Within HSE06 hybrid DFT, antimony impurity on the Si site at the Si(001)/SiO₂ interface, structural model including a dimer (areal density 1.69 × 10¹⁴ cm⁻²) (remark: a nearly equal site gives another shift; includes band bending; an idealized interface; this method failed its lab check) is found to have a ΔV_dopant (electron energy, SiO₂ − Si) of -0.62 eV.